DFT results

Bi in place of Ge or Si at the interface of PtSi(110) on Si0.5Ge0.5(111), 1.25×10¹⁴ per cm² by r2SCAN meta-GGA (remark: the Fermi level reaches a band edge; a lone dopant may differ; an idealized interface; this method failed its lab check) -> Schottky barrier height change for electrons relative to the clean interface -0.06 eV
Pd dopant on the interfacial Ti site of the TiSi(010)/Si(110) contact, impurity sheet density 0.8×10¹⁴ cm⁻² by r2SCAN meta-GGA (remark: another sort of site lies lower; a nearly equal site gives another shift; an idealized interface; this method failed its lab check) -> Schottky barrier height change for electrons relative to the clean interface -0.01 eV
S_Si substitutional impurity at the WSi2(110)∥Si(001) interface, impurity sheet density 1.12×10¹⁴ cm⁻² by r2SCAN meta-GGA (remark: an idealized interface; this method failed its lab check) -> Schottky barrier height change for electrons relative to the clean interface 0.12 eV
Pt dopant on the interfacial Ti site of the Ti5Si3(0001)/Si(111) contact, impurity sheet density 0.49×10¹⁴ cm⁻² by r2SCAN meta-GGA (remark: another sort of site lies lower; an idealized interface; this method failed its lab check) -> Schottky barrier height change for electrons relative to the clean interface -0.02 eV